Simulation summary

h-TbInO3 / r2SCAN meta-GGA / highest longitudinal piezoelectric constant e: 0.01 C/m² / highest longitudinal piezoelectric charge constant d: 0.2 pC/N / maximum shear piezoelectric coefficient d: 0.3 pC/N / magnitude of dh: 0.2 pC/N / largest longitudinal open-circuit electric field per unit uniaxial stress: 1.9 mV m/N / maximum k_t²: 0.0 %
tetragonal Y3CrPt12 [P4/mmm] / r2SCAN meta-GGA / bulk modulus: 196 GPa
cubic PtAu3Ga8 [Pm-3m], (110) surface plane / the study of adsorption in HSE06+D4 (starting from r2SCAN's structures) (remark: on one of two sides that nearly tie) / HSE06+D4 adsorption energy of hydrogen: -0.132 eV / HSE06-D4 adsorption energy of H relative to that of CO: 0.97 eV
tetragonal YPt2Ag [I4/mmm] / r2SCAN meta-GGA / optical absorption per unit volume of a small spherical particle in water between 400 and 700 nm: 14 μm²/μm³ / optical absorption per unit volume of a small spherical particle in water between 700 and 1350 nm: 4.6 μm²/μm³
cubic Ni3Ir [Pm-3m] / r2SCAN meta-GGA / λ_dip (reflectance): 520 nm / reflectance at the dip minimum: 66 %
rhombohedral MgMn4Ga3 [R-3m] / r2SCAN meta-GGA / electronic density of states near the Fermi level (within about 0.2 eV): 0.476 states/eV per atom / spin polarization around the Fermi energy: -43.36 % / largest on-site spin moment: 3.660 Bohr magnetons
monoclinic Bi2(SeO3)3 [P2_1/c], mobile holes (h⁺) / HSE06 hybrid DFT (remark: The holes are so heavy that they may hop rather than move in bands, which the calculation assumes) / Seebeck coefficient at 300 K and a carrier concentration of 1e+18 cm⁻³: 700 uV/K / Seebeck coefficient at 300 K and a carrier concentration of 1e+19 cm⁻³: 501 uV/K / Seebeck coefficient at 300 K and a carrier concentration of 1e+20 cm⁻³: 303 uV/K / Seebeck coefficient at 300 K and a carrier concentration of 1e+21 cm⁻³: 104 uV/K
tetragonal Co2Pt3Cu [P4/mmm] / PBEsol+DMFT / max. long-lived d moment (PM state): 1.321 Bohr magnetons / highest instantaneous on-site magnetic moment of the d electrons: 1.800 Bohr magnetons / quasi-particle mass in units of the bare band mass: 2.685
Cr3CoNi12 [P4/mmm] / r2SCAN meta-GGA / enthalpy of formation: 0.0 eV/atom
As2SeS2 [P21/c], at 300 K / r2SCAN+rVV10 / median speed of the phonons responsible for heat conduction along the hardest heat-flow direction: 1.1 km/s / median heat-carrier lifetime in the least thermally conductive direction: 14 ps
tetragonal V2MnFeIr2Al2 [P-4m2] / r2SCAN meta-GGA / magnitude of the Al quadrupole coupling constant: 0.667 MHz / highest-frequency Al NQR line: 0.183 MHz
amorphous Ta2O5-SiO2-La2O3 (21.4 mol% SiO2 and 8 mol% La2O3, balance Ta2O5) / r2SCAN+rVV10 (remark: a learned potential made the glass; this method failed its lab check; its conductivities tend to be low) / Allen-Feldman thermal conductivity at 100 K: 0.349 W/m·K / Allen-Feldman thermal conductivity at 150 K: 0.464 W/m·K / Allen-Feldman thermal conductivity at 200 K: 0.546 W/m·K / Allen-Feldman thermal conductivity at 250 K: 0.606 W/m·K / Allen-Feldman thermal conductivity at 400 K: 0.712 W/m·K / Allen-Feldman thermal conductivity at 500 K: 0.748 W/m·K